DFT (PBEsol) gives V4C2InSn in No. 187 a bulk modulus of 170 GPa.
r²SCAN+rVV10 predicts that KGdGeS4 in No. 4 has a bulk modulus of 29 GPa.
r2SCAN meta-GGA predicts that TiIrP in No. 62 has a bulk modulus of 245 GPa.
r²SCAN+D4 predicts that Nb3WSe8 in No. 8 has a bulk modulus of 43 GPa.
r2SCAN meta-GGA predicts that La3Zn in P4/mmm has a bulk modulus of 34 GPa.
r²SCAN+U predicts that Co3(AsO4)2 in No. 14 has a bulk modulus of 93 GPa.
r2SCAN meta-GGA gives La2MgPd4Al3 in No. 115 a bulk modulus of 94 GPa.
r2SCAN meta-GGA predicts that Pt2CuSn in I4/mmm has a bulk modulus of 195 GPa.
r²SCAN+rVV10 gives C9H14N2O2S2 in P-1 a bulk modulus of 12 GPa.
r2SCAN meta-GGA gives ordered Mg0.8Cd0.2O in No. 12 a bulk modulus of 159 GPa.
r2SCAN meta-GGA gives Pd4As3Se5 in No. 146 a bulk modulus of 100 GPa.
r2SCAN meta-GGA predicts that Ba3Pt8Zn in No. 160 has a bulk modulus of 113 GPa.
r²SCAN+rVV10 gives VOBr in No. 59 a bulk modulus of 44 GPa.
r²SCAN+U gives Ca6MnO8 in No. 225 a bulk modulus of 116 GPa.
r2SCAN meta-GGA predicts that CoIr3 in No. 221 has a bulk modulus of 350 GPa.
r2SCAN meta-GGA predicts that CsCOF3 in No. 14 has a bulk modulus of 15 GPa.